Q: What does MACE-MPA-0 (machine-learned potential) give for In3Ga3P4As2 (C222) (1 + 1 superlattice)?
A: The bulk elastic modulus is 67 GPa.

Q: What does r2SCAN+rVV10 give for ZrTeS (R3m)?
A: The bulk elastic modulus is 30 GPa.

Q: What does DFT-r2SCAN give for CaCr2Al20 (Fd-3m)?
A: The bulk elastic modulus is 88 GPa.

Task: estimate the SevenNet-0 (machine-learned potential) result for K2BaTa2O7 (I4/mmm).
Answer: bulk elastic modulus 94 GPa